{"compound": "Ge–amorphous Sc0.7Zr0.3ON0.43 interface", "method": "dielectric-dependent PBE0", "remark": "a learned potential made the glass; this method failed its lab check", "calculated Eg (insulator) [eV]": 3.886}